With HSE06, we obtain for N on Al's site in GaAl3N4 (P-43m) a (+2/+1) level relative to the valence band maximum of 1.38 eV, a (+2/+1) level's depth below the conduction band minimum of 3.25 eV, a (+1/0) level relative to the valence band maximum of 2.35 eV, a (+1/0) level's depth below the conduction band minimum of 2.28 eV, a (0/-1) level relative to the valence band maximum of 2.75 eV and a (0/-1) level's depth below the conduction band minimum of 1.88 eV.
With r2SCAN+SOC, we obtain for mobile holes (h⁺) in CuHgInTe3 (Cm) (remark: The undoped crystal's own electrons and holes change the coefficient by 10 μV/K or more up to 10¹⁹ per cm³ at 300 K, up to 10¹⁹ at 600 K and up to 10²⁰ at 900 K, and the second set's often at heavier doping and lower temperature too. Those values, of which some even have their sign reversed, hang on the gap, and on giving electrons and holes the same relaxation time. r2SCAN usually makes a gap too narrow. HSE06 gives these bands a gap of 0.34 eV) a thermopower at 600 K for a doping level of 1e+18 cm⁻³ of -49 μV K⁻¹, a thermopower at 600 K for a doping level of 1e+19 cm⁻³ of 103 μV K⁻¹, a thermopower at 600 K for a doping level of 1e+20 cm⁻³ of 163 μV K⁻¹ and a thermopower at 600 K for a doping level of 1e+21 cm⁻³ of 62 μV K⁻¹.
Calculations on CuMg2Nb2O8 (C2/c) with r2SCAN shifted to the HSE06 gap yield a RI (long-wavelength limit) of 2.01, a clamped-ion dielectric permittivity ε(∞) of 4.05, a refractive index at 589 nm of 2.05, a Δn(λ → ∞) of 0.100, a 589 nm birefringence of 0.109 and an Abbe's number of 33.
With r2SCAN, we obtain for LaY2Al (Amm2) a mean atoms-in-molecules (AIM) charge on La of 0.34 e, a mean atoms-in-molecules (AIM) charge on Y of 0.85 e and a mean atoms-in-molecules (AIM) charge on Al of -2.04 e.
With r2SCAN+rVV10, we obtain for NiO(100) covered by CuGaO2(01-12) an interface separation energy of 1.83 J m⁻², a minimum interfacial distance of 1.96 Å and an interface dipole Δ of 1.07 eV.
Calculations on Bi5HgO5(NO3)4F3 (P1) with HSE06 yield a calculated bandgap energy of 3.5 eV.
Calculations on Nd2Zn6Ge3 (P-62m) with r2SCAN yield a modulus of rigidity (G) of 58 GPa and a Young's modulus of 142 GPa.
With r2SCAN, we obtain for K4H2ClBr (P2/m) ((001) in-plane biaxial strain of -3%) a calculated E_g (direct) of 4.223 eV.